Task: estimate the Boltzmann equation in r²SCAN+rVV10, with Cd's mass set to 65.4 result for CdZn3Te4 in P-43m (temperature: 300, mass of: Cd, mass: 65.4).
Answer: relative coherence contribution to the lattice thermal conductivity at room temperature (BTE, r2SCAN, one element's mass changed) 1.45 %, four-phonon contribution to the total scattering rate of heat-carrying phonons at room temperature with one element's mass modified (BTE, r2SCAN) 24.3 %, mean free path above which phonons carry half of the heat at room temperature (Boltzmann transport equation, r²SCAN, altered mass for one element) 239.6 nm, a-axis lattice thermal conductivity κ_lat at room temperature with mass substitution on one element (r2SCAN, phonon BTE) 10.35 W/m-K, b-axis lattice thermal conductivity at room temperature (BTE, r2SCAN) with the atomic mass of one element changed 10.35 W/m-K and phonon thermal conductivity in the c direction at room temperature from the BTE with r2SCAN force constants and one element assigned a different mass 10.35 W/m-K